DFT results

Crystal & Symmetry & System & Method & Lattice thermal conductivity within one 100 nm grain (a) [W/(m K)] & Lattice thermal conductivity within one 100 nm grain (b) [W/(m K)] & Lattice thermal conductivity within one 100 nm grain (c) [W/(m K)] \\
\hline
YbBi2O4Br & P4/mmm & at 300 K & r²SCAN & 7.1 & 7.1 & 0.89 \\